Calculated properties

Compound, Space group, Method, log-log slope of magnetic moment versus volume, Bulk modulus −V(∂P/∂V) [GPa]
tetragonal Mg5Y4Sr, "P4/mmm, #123", r2SCAN, 0.25, 37.6
hexagonal Sn3IrCo2Sc3, "P-62m, #189", r2SCAN, 1.53, 106
monoclinic MoTa4S10, "Cm, #8", r2SCAN+rVV10, 0.66, 39.1
cubic AlIrRuFe, "F-43m, #216", r2SCAN, 0.38, 244
tetragonal Ga3TaZr4, "I4/mcm, #140", r2SCAN, 1.19, 126
hexagonal Ga2Gd, "P6/mmm, #191", r2SCAN, 0.03, 77.4
tetragonal IrNiBaAs2, "I-4m2, #119", r2SCAN, 2.29, 78.9
W3Mn20C6, R-3m, r2SCAN, 2.26, 146
orthorhombic Mg2Y3C, "Cmmm, #65", r2SCAN, 1.50, 47.5
monoclinic Fe2As3S, "Pm, #6", r2SCAN, 4.77, 110
BiMnNbO5, P-1, r2SCAN+U, 0.04, 46.1
Eu2Mn5Al12, R-3m, r2SCAN, 0.56, 80.7
Sc2Fe3Ga, R-3m, r2SCAN, 0.98, 108
hexagonal Bi3Ga3Sc10, "P-62m, #189", r2SCAN, 8.79, 73.9
FeRu5Ga4, P4/mmm, r2SCAN, 1.09, 228
monoclinic Fe2La2Ge2N, "C2/m, #12", r2SCAN, 0.84, 80.1